Computed values

formula	symmetry	functional	volume [Å³ per atom]
O3-NaCoO₂	R3̄m	PBE	9.7